DFT results

At the hybrid DFT (HSE06) level, CsPt4O8 (R-3m, #166) shows a conventional cell volume (hexagonal axes, Z = 3) of 722.3 Å³. At the DFT-PBE level, Cs2PtC2 (P-3m1, #164) shows a volume of the conventional unit cell of 150.2 Å³ and a number of atoms in the cell of 5. According to PET-OMAD-S+D3(BJ) (machine-learned potential), Zn3Al2N4 (C2/c, #15) has a unit-cell volume of 486.2 Å³ and a number of formula units Z of 4. According to DFT (LDA), scandium mononitride (P-6m2, #187) has a cell volume (Z = 1) of 22.16 Å³. According to PET-OMat-S (machine-learned potential), MgAu5Sn (P4/mmm, #123) has a unit cell volume (Z = 1) of 140.1 Å³ and a volume per atom of 20.02 Å³. According to DFT (r2SCAN), W2Ir2PtB5 (Imm2, #44) has a unit cell volume (Z = 2) of 215.4 Å³ and a volume per atom of 10.77 Å³. According to DFT (r2SCAN), La2Pa2TiN5 (Immm, #71) has a unit cell volume (20 atoms) of 311.8 Å³. At the r²SCAN+rVV10 level, Hg3SiSe2F6 (P-3m1, #164) shows a volume of the unit cell (12 atoms) of 211.0 Å³.